HSE06 with spin–orbit coupling gives electrons in cesium persulfate (Cs2S2O8) in P21/c, no. 14 (remark: The electrons are so heavy that they may hop rather than move in bands, which the calculation assumes) a peak relaxation-time-normalized power factor at 300 K of 3.4 ×10¹⁰ W/(m K² s), a peak relaxation-time-normalized power factor at 600 K of 2.1 ×10¹⁰ W/(m K² s) and a peak relaxation-time-normalized power factor at 900 K of 1.5 ×10¹⁰ W/(m K² s). r2SCAN+rVV10 predicts that V6AlGe in Pm-3 has a density of states within about 0.2 eV of the Fermi energy of 1.179 states/eV per atom, a spin polarization P close to the Fermi level of -24.26 % and a largest local magnetic moment (spin contribution) of 0.333 μB. r2SCAN+rVV10 predicts that Tl3BBr6 in Cmc21, no. 36 has a 6s orbital population per Tl atom (occupied states) of 1.9, a centre of gravity of the occupied Tl 6s states with respect to the top of the valence band of -3.44 eV, a 6p orbital population per Tl atom (occupied states) of 0.9, a 2p orbital population per B atom (occupied states) of 2.2, a 4p orbital population per Br atom (occupied states) of 5.2 and a centre of gravity of the occupied Br 4p states with respect to the top of the valence band of -1.96 eV. r2SCAN meta-GGA predicts that LaCmAu2 in P21/m has a largest atomic magnetic moment of 6.94 μB, a saturation magnetisation μ_0M_s of 0.00 T, a spin polarization ratio at the Fermi energy (absolute value) of 0.00 % and an energy gain of the FM state over the most stable alternative spin configuration of -11 meV per magnetic atom. r2SCAN+U predicts that manganese(II) metaphosphate (MnP2O6) in C2/c, no. 15 (at 300 K) has a phonon frequency below which 50% of the heat is carried for a grain size of 100 nm of 90 cm-1. r2SCAN+rVV10 gives SeF in P1, no. 1 (remark: has imaginary modes) a most negative phonon frequency of -16 cm-1, a highest phonon frequency ω_max of 665 cm-1 and a highest longitudinal-optic mode frequency at the Brillouin zone centre of 665 cm-1. r2SCAN with HSE06 band edges gives Ca on Na's site in Na4MgTeO6 in C2 (site 2a at 0 0.32 0, in the growth that favours it most) (remark: further charges may be stable) an E_form at the VBM (q = +1) of -2.45 eV and an E_form at the VBM (q = -1) of 6.12 eV. r2SCAN meta-GGA predicts that CdSbSe2I in C2/m, no. 12 has an average volume per atom of 30 Å3/atom. r2SCAN+rVV10 predicts that Ag2RuCl6 in P-1, no. 2 has a Néel transition temperature of 39 K, a T_ord (mean field) of 61 K, an asymptotic Curie temperature of -45 K, a spin wave (SW) bandwidth WSW of 19 meV, a maximum magnon velocity of 12 km s⁻¹ and a lowest magnon propagation speed of 5.0 km s⁻¹. r2SCAN+U gives titanium(III) phosphate (TiPO4) in Pnma, no. 62 a NN P–O separation of 1.52 Å and a NN Ti–O separation of 1.93 Å. DFT (PBEsol) predicts that Ag2GeSiTe4 in Fmm2, no. 42 has a density of states within about 0.2 eV of the Fermi energy of 0.058 states/eV per atom, an arithmetic mean of the Voigt and Reuss shear moduli of 14.20 GPa, an isotropic Young's modulus in the Voigt–Reuss–Hill (VRH) scheme of 38.04 GPa, a Poisson's ratio (Hill) of 0.339, a vL (polycrystal) of 3.170 km s⁻¹ and a polycrystalline shear wave velocity of 1.564 km s⁻¹. r2SCAN meta-GGA predicts that CePtH in Cmcm has a 5d orbital population per Ce atom (occupied states) of 2.1, a band center ε_5d − EF of occupied Ce states of -3.34 eV, a 4f orbital population per Ce atom (occupied states) of 1.1, a band center ε_4f − EF of occupied Ce states of -0.63 eV, a 5d orbital population per Pt atom (occupied states) of 9.0 and a band center ε_5d − EF of occupied Pt states of -3.14 eV. r2SCAN+rVV10 with HSE06 band edges predicts that Au(100) [Fm-3m] on Bi2In4S9(100) [P21/m] (remark: this method failed a lab check: a barrier's change between two metals on one substrate) has a hole injection barrier of 1.83 eV. r2SCAN meta-GGA predicts that Ta6Si5 in Ibam, no. 72 has a net magnetic moment μ of 0.0 μB per atom. HSE06 with spin–orbit coupling predicts that electrons in BaTi(AsO4)2 in C2/m, no. 12 has a Seebeck coefficient α for a doping density of 1e+18/cm³ at 300 K of -594 μV/K, a Seebeck coefficient α for a doping density of 1e+19/cm³ at 300 K of -396 μV/K, a Seebeck coefficient α for a doping density of 1e+20/cm³ at 300 K of -200 μV/K and a Seebeck coefficient α for a doping density of 1e+21/cm³ at 300 K of -40 μV/K. r2SCAN+rVV10 gives K2HgSnI6 in R3 a NN Hg–I separation of 2.74 Å, a NN Sn–I separation of 2.95 Å and a NN K–I separation of 3.44 Å. r2SCAN+rVV10 with HSE06 band edges gives SrO(001) with a Hf(0001) overlayer an electron injection barrier of 0.56 eV. HSE06 hybrid DFT gives Ni3Zn3Ga in R-3m, no. 166 a lowest optical phonon frequency at Γ (imaginary shown as negative) of 86.28 cm-1. r2SCAN meta-GGA gives scandium nickel borocarbide (ScNi2B2C) in I4/mmm, no. 139 a rigidity modulus of 78.6 GPa, an elastic modulus of 210 GPa, a Poisson's ratio of 0.33, a ρ of 5.43 g/cm3, a B of 210 GPa and an AU of 1.3. HSE06 hybrid DFT predicts that Ba3B6O11(OH)2 in Pc, no. 7 has an ε_inf of 2.75, a refractive index of 1.66, a Δn of 0.012, a sub-bandgap reflectance of 0.061 and an electronic contribution to the polarizability of 24.4 Å³ per formula unit. r2SCAN meta-GGA predicts that ZnNbF6 in P-1, no. 2 (remark: the magnetic order is undecided) has a largest atomic magnetic moment of 0.48 μB. r2SCAN+U gives CaMg30CrO32 in P4/mmm, no. 123 a 3d orbital population per Cr atom (occupied states) of 4.5, a centre of gravity of the occupied Cr 3d states with respect to the top of the valence band of -2.70 eV, a 2p orbital population per O atom (occupied states) of 5.5 and a centre of gravity of the occupied O 2p states with respect to the top of the valence band of -5.63 eV. r2SCAN and r2SCAN+rVV10 gives La2Se2S in Cmc21, no. 36 (remark: signs depend on the cell's orientation) an ionic Pockels tensor component r13^ion of 2.17 pm/V, an ionic Pockels tensor component r51^ion of 1.91 pm/V, an ionic Pockels tensor component r33^ion of -0.44 pm/V, an ionic Pockels tensor component r23^ion of -0.82 pm/V and an ionic Pockels tensor component r42^ion of 0.14 pm/V. DFT (PBEsol) gives a (11-20) film of SrCu (about 8 Å thick, with Ag for the outermost Cu) a density of states within about 0.2 eV of the Fermi energy of 0.594 states/eV per atom. HSE06 hybrid DFT gives the H interstitial in lithium cyanamide (Li2CN2) in I4/mmm, no. 139 a (1-/1+) level relative to the valence band maximum of 2.87 eV and a (1-/1+) level's depth below the conduction band minimum of 2.03 eV. r2SCAN+rVV10 with HSE06 band edges gives SnO2(101) with a TiAl(101) overlayer (remark: the interface didn't stay intact) an electron injection barrier of 0.04 eV. r2SCAN meta-GGA gives BaNi12B6 in R-3m (remark: metallic, and in good metals electrons carry most of the heat) a Pugh's ductility index (B/G) of 1.76, a vl of 6.32 km s⁻¹, a S-wave velocity VS of 3.59 km s⁻¹, an average sound velocity of 3.99 km s⁻¹, a Debye characteristic temperature of 544 K and a theoretical minimum κL of 1.6 W/m·K. r2SCAN meta-GGA predicts that Rb3Au7 in Cmmm, no. 65 has a bulk modulus B0 of 55 GPa. r2SCAN+rVV10 shifted to the HSE06 gap predicts that K6SnI8 in Fm-3m, no. 225 has a photon energy hν at the 10 per micron onset of direct absorption of 3.83 eV, an absorption coefficient at 589 nm from direct transitions of 0.00 per μm and a maximum theoretical PV efficiency for a 0.5-micrometer-thick absorber (direct absorption only) of 0.3 %. HSE06+D3 predicts that C4F6 in R-3m, no. 166 (+3% biaxial strain in the (0001) plane) (remark: doubtful: two programs disagree under rVV10) has an average volume per atom of 15 Å3/atom. vdW-DF3-opt1 gives HfSeH2 in R3m, no. 160 (-1.5% biaxial strain in the (0001) plane) a lowest optical phonon frequency at Γ (imaginary shown as negative) of 173.4 cm-1. r2SCAN meta-GGA predicts that tetrapotassium hexaniobate (K4Nb6O17) in Pna21, no. 33 has a calculated smallest direct band-gap energy Eg,dir of 3.30 eV. Experiment gives it a band gap of 3.4 eV (layered structure).